Formula, Symmetry, Functional, Remark, Magnetic moment [μB per formula unit]
NpCl4, I41/amd, r²SCAN, -, 3.0
H4Na2Zn, Fddd, r²SCAN, -, 0.00
CoNbBr6, P1, r2SCAN+U+rVV10, -, 2.0
Sr2NiWO6, I4/m, SCAN, other calculations of this phase find no net moment, 2.0
GeHgKNa, P2_1/m, r2SCAN+rVV10, -, 0.00
AsNbRu, P6_3mc, r²SCAN, -, 0.00
SrTiF6, Fm-3m, r2SCAN+U, -, 0.00
S3ScSi, P-31m, r²SCAN, -, 0.00
RhSiSb, Cmce, r2SCAN+rVV10, -, 0.00
B2TiVZn, Amm2, r²SCAN, -, 0.00
β-cadmium(II) hydroxide, -, r2SCAN+rVV10, -, 0.00
FeTe6Ti3, P-31m, r²SCAN, -, 1.92
Se4VZr, P2_1, HSE06, another spin order may be lower, 1.02
C2N3Sc8, C2/m, r²SCAN, -, 0.00
MnPtSe4, C2/m, LDA, other calculations of this phase find no net moment, 2.41
O6Pt2V, I4/m, r2SCAN+U, the magnetic order is undecided, 0.00